Calculated properties

## amorphous Ti30Mg28Zr23N19
r2SCAN results
remark: a learned potential made the glass; some cells are partly ordered; this method failed its lab check
κ<sub>e</sub> + κ<sub>ph</sub> at 300 K: 3.82 W/mK
thermal conductivity due to electrons at 300 K: 3.26 W/mK
phonon contribution to the thermal conductivity at 300 K: 0.56 W/mK

## amorphous molybdenum-boron (60 at.% Mo and 40 at.% B)
r2SCAN results
remark: a learned potential made the glass; this method failed its lab check
κ<sub>e</sub> + κ<sub>ph</sub> at 300 K: 5.64 W/mK
thermal conductivity due to electrons at 300 K: 4.93 W/mK
phonon contribution to the thermal conductivity at 300 K: 0.71 W/mK